Computed values

Compound  Space group  Case  Functional  Remark  Result
C13H14Br2  P-1  -  r²SCAN+rVV10  -  2p orbital population per C atom (occupied states) 3.1; 1s orbital population per H atom (occupied states) 0.8; H 1s-band center vs. VBM (occupied states) -5.60 eV; 4p orbital population per Br atom (occupied states) 5.1; Br 4p-band center vs. VBM (occupied states) -1.81 eV
C15H9NO3  P-1  -  HSE06 hybrid DFT  -  theoretical band gap 3.2 eV
ScTe5  Cmcm  -  r²SCAN+rVV10  -  λ at the reflectance dip 400 nm; reflectance at the local minimum of the reflection spectrum 31 %
MnRhPdGa  F-43m  -  r2SCAN meta-GGA  doubtful: the cell is unstable against strain in DFT  bulk elastic modulus 177 GPa
MoWNb3  C2/m  -  r2SCAN meta-GGA  -  ε2 at 0.5 eV excluding the intraband (Drude) term 71; ε2 at 0.75 eV excluding the intraband (Drude) term 45; ε2 at 1 eV excluding the intraband (Drude) term 32; ε2 at 1.25 eV excluding the intraband (Drude) term 26; ε2 at 1.5 eV excluding the intraband (Drude) term 25; ε2 at 2 eV excluding the intraband (Drude) term 24
Cd2Rb2CsCl7  I4/mmm  -  r²SCAN+rVV10  -  me* 0.48 m_e
Ni4LuB  P6/mmm  dilute O substitutional on B  r2SCAN meta-GGA  -  enthalpy of solution at saturation 4.62 eV; solute relaxation volume 0.6 Å³ per solute atom
Ni5MgB2  Immm  -  r2SCAN meta-GGA  -  ε2 at 0.5 eV excluding the intraband (Drude) term 62; ε2 at 0.75 eV excluding the intraband (Drude) term 40; ε2 at 1 eV excluding the intraband (Drude) term 44; ε2 at 1.25 eV excluding the intraband (Drude) term 36; ε2 at 1.5 eV excluding the intraband (Drude) term 32; ε2 at 2 eV excluding the intraband (Drude) term 18
Cu2SrAs2  I4/mmm  -  r2SCAN meta-GGA  -  V/N 19 Å³/atom
(0001)-oriented SmTlSe2 surface  R-3m  top layer half a plane of Tl, then Se  r²SCAN+rVV10  4f levels left out  mean tensile surface stress (τ11 + τ22)/2 0.2 N/m
Cu4TiMg  P4/mmm  -  r2SCAN meta-GGA  -  first-neighbor distance r(Cu–Cu) 2.52 Å; minimum titanium–copper bond distance d_min 2.61 Å; minimum magnesium–copper bond distance d_min 2.69 Å
PdAgNa2Cl6  P1  -  r2SCAN meta-GGA  -  density-of-states mass of conduction electrons 2.1 m_e; effective density of states in the conduction band at 300 K 7.5e+19 per cm³; separation between the lowest conduction band and the next one of the same spin 0.52 eV; mh* 1.1 m_e; effective hole mass for density of states calculations 1.5 m_e; NV (300 K) 4.8e+19 per cm³
C20H24CuN2O4  P-1  -  r²SCAN+rVV10  -  ΔEf -0.2 eV atom⁻¹
In2ZnSiO6  R3  -  DFT (PBEsol)  -  ΔEf -1.9 eV atom⁻¹
AgHg3  Pmm2  -  DFT (PBEsol)  without LO-TO splitting  highest-frequency Γ mode without LO–TO splitting 114 1/cm
Ca3Si2P4  P2_1/c  -  AMSET without the carriers' screening of phonons (r²SCAN's bands fitted to HSE06's, with spin-orbit coupling)  -  Fröhlich scattering fraction for holes in the impurity-free crystal at 600 K 98 %; AMSET peak σS² along the most favorable axis divided by σS² along the least favorable axis at equal p-type doping and 600 K 1.9; (S²σ)_max for hole doping along the highest-PF axis (AMSET, T = 600 K) 5.6 μW/(cm K²); electrical conductivity σ computed with AMSET for 10¹⁹ cm⁻³ hole doping at 600 K 24 S/cm; hole mobility at p = 10¹⁹ cm⁻³ and 600 K (AMSET) 15 cm2/V·s
AlGeTaO6  P4_2nm  -  r²SCAN+U  -  theoretical density 6.97 g/cm³
B2NP  Pmc2_1  -  DFT (PBEsol)  doubtful  orientationally averaged electronic relative permittivity εr,∞ 9.630; directionally averaged long-wavelength refractive index 3.103
La on GaAs(001)  -  -  r²SCAN with HSE06 band edges  this method failed a lab check: a barrier's change between two contacts on one III–V crystal; this method failed a lab check: a barrier's change between two nitrides or other such compounds on Si or Ge  n-type SBH 0.42 eV; p-type SBH 0.81 eV
Y7Te  Cmcm  -  r2SCAN meta-GGA  -  elastic constant C11 82.0 GPa; elastic constant C12 24.5 GPa; elastic constant C13 36.7 GPa; elastic constant C22 72.6 GPa; elastic constant C23 28.9 GPa; elastic constant C33 80.9 GPa
RbCeCoF6  Imma  -  r²SCAN+U  -  energy above the convex hull 85 meV atom⁻¹; theoretical density 4.43 g/cm³
Al3CuSc3Ge2  P-62m  -  r2SCAN meta-GGA  -  absorption cross section per unit volume of a small sphere in water from 400 to 700 nm 13 μm²/μm³; absorption cross section per unit volume of a small sphere in water from 700 to 1350 nm 4.1 μm²/μm³
CsEuI2Cl  P4/mbm  -  r²SCAN+rVV10  -  energy above the convex hull 71 meV atom⁻¹; atomization energy per atom 3.56 eV atom⁻¹; theoretical density 4.28 g/cm³; E_form (SOC) -2.066 eV atom⁻¹
SnAu6Ag2  C2/m  -  r2SCAN meta-GGA  -  bare conduction-electron plasma energy Ep 6.40 eV; minimum Drude plasma frequency over polarization directions 5.82 eV; quasi-static Q_LSPR (−ε1/ε2) at 633 nm 1.4; fraction of incident sunlight absorbed by an opaque specimen 24 %; fraction of daylight transmitted by a 10-nm-thick film 33 %; hyperbolic bandwidth 0.00 eV